Calculated properties

formula & symmetry & system & method & result \\
\hline
Ti5Si3 & P6_3/mcm & - & DFT-r2SCAN & color coordinate L* 79; a* 1; CIE b* 6; chroma C* 6 \\
Cu2ZnSnS4 & I-4 & P_S defect, 1 out of 16 & DFT-HSE06 & ΔE_sub 1.81 eV \\